| Formula | Space group | Functional | Result |
|---|---|---|---|
| Cd4S3Se | P3m1 | SCAN | volume of the conventional unit cell (8 atoms) 208.3 Å³ |
| monoclinic Hf₂Zr₂Si₃Ge | Pm, no. 6 | GGA-PBEsol | unit-cell volume 137.6 Å³; number of formula units Z 1 |
| trigonal Rb₂AgRhH₆ | P3̄m1, no. 164 | r²SCAN | unit cell volume 163.6 Å³; number of formula units Z 1; volume per atom 16.36 Å³ |
| rocksalt SnSe | - | LDA | unit cell volume (8 atoms) 204.7 Å³ |
| hexagonal PtAl₃ | P6₃/mmc, no. 194 | r²SCAN | conventional cell volume (Z = 2) 126.2 Å³ |
| hexagonal ZrMn₆Sn₆ | P6/mmm, no. 191 | r²SCAN | volume of the unit cell (Z = 1) 244.8 Å³ |
| HfOS | P213 | r²SCAN | unit-cell volume 183.4 Å³; number of formula units Z 4 |
| tetragonal Ge₂AsO₆ | P4₂/mnm, no. 136 | r²SCAN | unit cell volume (Z = 2) 177.1 Å³ |
| Sn5S4Te | C2/m | HSE | unit cell volume 522.5 Å³; number of formula units Z 2 |
| FeIrMnAl | F-43m | r²SCAN | cell volume (16 atoms) 215.5 Å³ |
| rhombohedral LiGe | R3̄m, no. 166 | r²SCAN | cell volume (hexagonal axes) 216.6 Å³; number of formula units Z 6 |
| tetragonal CdSnO₂ | P4mm, no. 99 | PBE+D3(BJ)+U | volume of the conventional unit cell 67.87 Å³; number of formula units Z 1 |
| tetragonal LaPbO | P4/nmm, no. 129 | GGA-PBEsol | volume of the conventional unit cell (Z = 2) 141.0 Å³ |
| trigonal YPd₂ZnGa₂ | P3̄m1, no. 164 | PET-OMat-S (machine-learned potential) | volume of the conventional unit cell (6 atoms) 107.6 Å³ |
| orthorhombic AgGaTeSe | Pna2₁, no. 33 | r²SCAN+rVV10 | unit cell volume 435.4 Å³; number of formula units Z 4; volume per atom 27.21 Å³ |
| hexagonal ZrTa₂C | P6₃/mmc, no. 194 | r²SCAN | unit-cell volume 129.4 Å³; number of atoms in the cell 8; volume per atom 16.17 Å³ |
| K2BaPtO4 | I-4m2 | OFR2 | cell volume 271.4 Å³; number of atoms in the cell 16 |
| tetragonal LaAu₂Li₂ | I4/mmm, no. 139 | MACE-MPA-0 (machine-learned potential) | conventional cell volume 214.7 Å³; number of atoms in the cell 10 |
| monoclinic W₂Te | C2/m, no. 12 | r²SCAN | volume of the unit cell (24 atoms) 476.4 Å³; volume per atom 19.85 Å³ |
| TaNbSi2P2 | P4mm | PET-MAD-S 1.6 (machine-learned potential) | conventional cell volume (6 atoms) 90.57 Å³ |
| trigonal MgCuO₂ | P3m1, no. 156 | GGA-PBE | volume of the unit cell (Z = 2) 95.76 Å³ |
| trigonal InAlN₂ | P3m1, no. 156 | LAK | unit-cell volume 53.05 Å³; number of atoms in the cell 4 |
| monoclinic AgAl(SO₄)₂ | C2/m, no. 12 | r²SCAN | unit cell volume (Z = 2) 289.7 Å³ |
| monoclinic BaBiO3 | C2/m | LDA | unit cell volume 318.1 Å³; number of formula units Z 4 |